Simulation summary

At the DFT-HSE06 level, MoSi<sub>2</sub>C<sub>3</sub> in P3m1, trigonal shows a density of states within about 0.2 eV of the Fermi level of 0.168 states/eV per atom.
At the TM level, zirconium disulfide (ZrS<sub>2</sub>) in P6<sub>3</sub>mc, hexagonal shows a theoretical smallest direct gap of 1.626 eV.
At the DFT-r2SCAN level, LaCuAu4In2 in R-3m shows an electrons per atom (filled shells, La 5d) of 2.1, a band centre from the Fermi level (filled shells, La 5d) of -2.50 eV, an electrons per atom (filled shells, La 4f) of 0.2, a band centre from the Fermi level (filled shells, La 4f) of -2.09 eV, an electrons per atom (filled shells, Cu 3d) of 9.8 and a band centre from the Fermi level (filled shells, Cu 3d) of -2.40 eV.
According to DFT-r2SCAN, CuZrY in Cmcm, orthorhombic has an energy of formation of -0.07 eV per atom.
According to r2SCAN+rVV10, Ce<sub>2</sub>TlCs<sub>3</sub>Se<sub>6</sub> in C2/m, monoclinic has a volume of 34.6 Å³ per atom.
According to rev-vdW-DF2, PbSnS<sub>4</sub> in P2<sub>1</sub>/c, monoclinic (remark: doubtful: it includes the strain energy of another functional's geometry) has an energy of mixing from PbS2 and SnS2 in the Pa-3 structure of -0.616 meV/atom.
According to DFT-r2SCAN, Al<sub>5</sub>Ga<sub>3</sub>Ba<sub>2</sub> in P-4m2, tetragonal has a states at the Fermi level of 0.22 per eV per atom.
At the DFT-r2SCAN level, LuAuGe in P63mc shows a net moment of 0.00 μB per atom.
At the DFT-r2SCAN level, In<sub>4</sub>Y<sub>3</sub> in R-3, rhombohedral shows a states at the Fermi level per eV per atom of its element (Y 4d) of 0.92, a states at the Fermi level per eV per atom of its element (In 5s) of 0.044 and a states at the Fermi level per eV per atom of its element (In 5p) of 0.39.
At the DFT (LDA) level, carbonyl sulfide (COS) in R3m, rhombohedral (at a pressure of 4.5 GPa) shows a lowest optical phonon at the zone centre (negative if imaginary) of 179.5 cm⁻¹.
According to r2SCAN+rVV10, AlCl3 (aluminum chloride) in No. 148 has a distance to the next valence band of 0.00 eV.
According to r2SCAN+rVV10, a (100) slab of Pd<sub>2</sub>Sr<sub>3</sub>Sb<sub>4</sub> in C2/m, monoclinic (top layer half a plane of Sr, then Sb) has a tensile surface stress averaged over directions of 0.6 N/m.
According to PET-OMat-S+D3(BJ) (machine-learned potential), CdCa<sub>2</sub>PSb in Cmc2<sub>1</sub>, orthorhombic (+1% [100] uniaxial strain, lateral dimensions fixed) has an energy relative to the unstrained cell of 0.821 meV/atom and a uniaxial stress, positive in tension of 1.006 GPa.
At the r2SCAN+rVV10 level, WTeSe in P-3m1, trigonal shows a mean Bader basin volume (W) of 15.5 Å³, a mean Bader basin volume (Te) of 28.5 Å³ and a mean Bader basin volume (Se) of 25.1 Å³.
According to r2SCAN+rVV10, vacancy-ordered double perovskite rubidium hexabromostannate in Fm-3m, cubic (remark: has imaginary modes; without LO-TO splitting) has a top optical phonon of 218 cm⁻¹.
At the DFT-PBEsol level, AgCu2SbTe4 in I-42m (+1.5% biaxial strain in the (110) plane, other dimensions held) (remark: without LO-TO splitting) shows a top optical phonon of 173 cm⁻¹.
At the DFT-r2SCAN level, LaNa<sub>2</sub>SbS<sub>4</sub> in Imma, orthorhombic shows a distance to the next valence band of 0.00 eV.
At the DFT-r2SCAN level, PdSi<sub>64</sub> in R-3m, rhombohedral shows a bulk modulus of 97 GPa.
According to DFT-r2SCAN, SnAl<sub>2</sub>Ga<sub>2</sub> in P4/mbm, tetragonal has a states at the Fermi level per eV per atom of its element (Ga 4s) of 0.11, a states at the Fermi level per eV per atom of its element (Ga 4p) of 0.25, a states at the Fermi level per eV per atom of its element (Al 3p) of 0.25, a states at the Fermi level per eV per atom of its element (Sn 5s) of 0.077 and a states at the Fermi level per eV per atom of its element (Sn 5p) of 0.39.
At the r2SCAN+rVV10 level, PbMg<sub>5</sub>Li<sub>3</sub>Sb<sub>3</sub> in R3m, rhombohedral shows a volume of 24.7 Å³ per atom.
According to DFT-r2SCAN, GaAu<sub>2</sub>BaGe in I-4m2, tetragonal ((110) in-plane biaxial strain of -0.75%) (remark: without LO-TO splitting) has a top optical phonon of 170 cm⁻¹.
According to an independent-particle absorption spectrum (r2SCAN+rVV10, shifted to HSE06's gap), AlInMnS<sub>4</sub> in I-4, tetragonal has a limiting solar efficiency of a film 30 nm thick of 0.37 %, a theoretical height of the onset of absorption above the band gap of 0.14 eV, a birefringence at 589 nm of 0.030 and a refractive index at 589 nm of 2.37.
According to DFT-r2SCAN, InAuS<sub>2</sub> in R-3m, rhombohedral (T/K = 600) has a cubic forces at classical thermal displacements percent of harmonic of 27, a four phonon percent of heat carrying phonons scattering of 18 and a tunnelling percent of conductivity of 3.
According to r2SCAN+rVV10 with HSE06 band edges, Pnma LaBO3(101) on P2/c ScNbO4(010) has a valence offset (film less substrate) of 0.39 eV and a conduction offset (film less substrate) of 1.99 eV.